[LDA] Hf2ZrS4Se2, V_Se (q = 0) defect (next to 1 Hf and 2 Zr) in a sheet, 27-atom cell (remark: doubtful: the moment doesn't fit the electron count, so bands are partly filled on this k-mesh): theoretical max. energy gap near EF = 1.146 eV, theoretical E_gap (HOMO-LUMO) = 0.000 eV
[r2SCAN] trigonal Zr2TiO6 [P-31m, No. 162]: formation energy = -3.4 eV per atom
[r2SCAN] orthorhombic Pd6Zn5Sb [Cmmm, No. 65]: DOS at the Fermi level = 0.36 per eV per atom
[HSE06] beta-Ga2O3 [C2/m], Be on Ga's site next to C on O's site: metastable (0/+) level relative to the valence band maximum = 3.30 eV, metastable (0/+) level's depth below the conduction band minimum = 0.88 eV, metastable (-/0) level relative to the valence band maximum = 3.09 eV, metastable (-/0) level's depth below the conduction band minimum = 1.09 eV
[optB88-vdW] trigonal Ta2MoSe4Te2 [P3m1, No. 156] (remark: doubtful: it includes the strain energy of another functional's geometry): formation energy = -0.6 eV per atom
[r2SCAN] trigonal Mg7In4Sn [P-3m1, No. 164]: volume-normalized absorption cross section of a small nanosphere in water (400–700 nm) = 6.9 μm²/μm³, volume-normalized absorption cross section of a small nanosphere in water (700–1350 nm) = 1.7 μm²/μm³
[r2SCAN+rVV10] Ir(001) on YF3(010) (β-YF3 structure) (remark: this method failed a lab check: a work of adhesion's change between two substrates): reversible work per unit area to separate the interface into two free surfaces = 0.49 J/m2, metal–substrate work of adhesion Wa (not exceeding 2σ_metal) = 0.49 J/m2, contact angle θ = 149 degrees
[r2SCAN+rVV10 and r2SCAN] La3AlTe6 [Cmc21]: maximum longitudinal piezoelectric stress coefficient = 0.06 C/m², max. longitudinal piezo coefficient d = 1.4 pC/N, maximum shear piezoelectric charge constant = 2.5 pC/N, magnitude of the hydrostatic piezoelectric coefficient dh = 1.3 pC/N, maximum g33 over all directions = 12.4 mV m/N, highest electromechanical coupling constant K² (thickness mode) = 0.1 %
[r2SCAN+rVV10] tetragonal Pb2SnMg2Se5 [I4mm, No. 107]: theoretical direct gap Eg,dir = 0.777 eV
[r2SCAN] monoclinic La4Se3SCl4 [Pm, No. 6]: shortest Cl–neighbor distance in the first coordination shell = 2.898 Å, longest Cl bond length in the first coordination shell = 3.763 Å
[MACE-MPA-0 (machine-learned potential)] trigonal In3Al3Sb2As4 [P3m1, No. 156], -3% biaxial strain in the (11-20) plane: lowest zone-center optical phonon frequency (negative if imaginary) = 27.27 1/cm
[rMS-RPBEl] rhombohedral ordered In0.8Ga0.2As0.2Sb0.8 [R3m, No. 160]: D(E) averaged from about 0.2 eV below to about 0.2 eV above EF = 0.049 states/eV per atom
[r2SCAN+rVV10 with HSE06 band edges] P63mc ZnO(10-10) on Pna21 MgGeN2(100), fit 2: valence band offset Ev(ZnO) − Ev(MgGeN2) = -0.503 eV, conduction band offset Ec(ZnO) − Ec(MgGeN2) = -2.15 eV
[r2SCAN+rVV10] monoclinic ordered Sn0.5Ge0.5Cl2 [C2/m, No. 12]: valence-band hole effective mass at an angle of 5° to c = 1.5 mₑ, mh* along b = 1.9 mₑ, hole effective mass mh* at 5° from the (100) normal = 3.6 mₑ
[r2SCAN] orthorhombic TiCrCo [Amm2, No. 38]: average Bader charge of Ti = 1.30 e, average Bader charge of Cr = -0.30 e, average Bader charge of Co = -1.00 e
[PET-MAD-S 1.6 (machine-learned potential)] triclinic Li2AgAuAs4 [P1, No. 1] (remark: without LO-TO splitting): highest phonon wavenumber at q = 0 (without LO–TO splitting) = 296 1/cm